When Y$_5$LaS$_6$ [C2/m, #12] is calculated with DFT-r2SCAN, the n(La 5d) per atom summed over filled states is 2.3, the n(La 4f) per atom summed over filled states is 0.2, the DOS-weighted average of E − E$_F$ over occupied La 4f states is -2.58 eV, the n(Y 4d) per atom summed over filled states is 2.1, the n(S 3p) per atom summed over filled states is 4.6 and the DOS-weighted average of E − E$_F$ over occupied S 3p states is -5.41 eV.
We ran DFT-r2SCAN on Sn$_2$Al$_3$PtY$_3$ [P-62m, #189] and found that its n(Sn 5s) per atom summed over filled states is 1.2, its DOS-weighted average of E − E$_F$ over occupied Sn 5s states is -8.28 eV, its n(Sn 5p) per atom summed over filled states is 3.0 and its DOS-weighted average of E − E$_F$ over occupied Sn 5p states is -3.02 eV.
When Sn$_7$SBr$_{12}$ [R-3, #148] is calculated with r²SCAN+rVV10, the n(Sn 5s) per atom summed over filled states is 2.0, the tin 5s band centre (filled states only, valence band top at zero) is -5.49 eV, the n(Sn 5p) per atom summed over filled states is 1.5, the n(S 3p) per atom summed over filled states is 4.7, the sulfur 3p band centre (filled states only, valence band top at zero) is -2.88 eV and the n(Br 4p) per atom summed over filled states is 5.3.
When Pd$_9$HfSb$_2$ [P4/mmm, #123] is calculated with DFT-r2SCAN, the n(Hf 5d) per atom summed over filled states is 2.7, the DOS-weighted average of E − E$_F$ over occupied Hf 5d states is -3.50 eV, the n(Pd 4d) per atom summed over filled states is 9.3, the DOS-weighted average of E − E$_F$ over occupied Pd 4d states is -3.24 eV, the n(Sb 5s) per atom summed over filled states is 1.6 and the DOS-weighted average of E − E$_F$ over occupied Sb 5s states is -10.15 eV.
We ran DFT-r2SCAN on AlIrMnTi [I-4m2, #119] and found that its n(Ti 3d) per atom summed over filled states is 2.9, its titanium 3d band centre (filled states only, valence band top at zero) is -2.43 eV, its n(Mn 3d) per atom summed over filled states is 5.7, its manganese 3d band centre (filled states only, valence band top at zero) is -2.99 eV, its n(Ir 5d) per atom summed over filled states is 8.0 and its iridium 5d band centre (filled states only, valence band top at zero) is -3.57 eV.
When the sodium yttrium scandium oxide Na2YScO4 [P2/m] is calculated with DFT-r2SCAN, the n(Y 4d) per atom summed over filled states is 1.3, the yttrium 4d band centre (filled states only, valence band top at zero) is -1.94 eV, the n(Sc 3d) per atom summed over filled states is 1.2, the scandium 3d band centre (filled states only, valence band top at zero) is -1.80 eV, the n(O 2p) per atom summed over filled states is 5.1 and the oxygen 2p band centre (filled states only, valence band top at zero) is -1.31 eV.
We ran DFT-r2SCAN on Hf2ZrNi4P4 [Pm] and found that its n(Hf 5d) per atom summed over filled states is 3.2, its DOS-weighted average of E − E$_F$ over occupied Hf 5d states is -3.59 eV, its n(Zr 4d) per atom summed over filled states is 3.2, its DOS-weighted average of E − E$_F$ over occupied Zr 4d states is -3.41 eV, its n(Ni 3d) per atom summed over filled states is 8.9 and its DOS-weighted average of E − E$_F$ over occupied Ni 3d states is -2.56 eV.
We ran r²SCAN+rVV10 on C8H5NO4 [Pna21] and found that its n(C 2p) per atom summed over filled states is 2.7, its carbon 2p band centre (filled states only, valence band top at zero) is -4.36 eV, its n(H 1s) per atom summed over filled states is 0.7, its hydrogen 1s band centre (filled states only, valence band top at zero) is -5.04 eV, its n(O 2p) per atom summed over filled states is 4.4 and its oxygen 2p band centre (filled states only, valence band top at zero) is -2.96 eV.